First-principles data

[r²SCAN] C4Cl3CoO4Pb (R3, #146), in the C4Cl3CoO4Sn lattice: calculated band gap = 2.21 eV
[HISS] PbTiH4 (R-3m, #166): calculated band gap = 0.00 eV
[HSE06] FrBe4As3 (P4/mmm, #123): calculated band gap = 1.15 eV
[HSE06] BiPt2Te2 (P63/mmc, #194): calculated band gap = 0.00 eV
[HSE06] K3PaSn2O6 (P-3m1): calculated band gap = 3.20 eV
[HSE06] LiBaCeTe3 (Cmcm, #63): calculated band gap = 1.76 eV
[PBE0] AlIn2Si3C3N3 (P31m): calculated band gap = 4.14 eV
[HSE06] CoGeS (P21/c, #14): calculated band gap = 0.43 eV
[HSE06] LaNi2GeSb (P4/nmm, #129): calculated band gap = 0.00 eV
[HSE06] K2Na(NH2)3 (P42/m, #84): calculated band gap = 3.52 eV
[r²SCAN] Y3WO7 (C2221, #20): calculated band gap = 0.26 eV
[r²SCAN] CsSrInI6 (P312): calculated band gap = 2.27 eV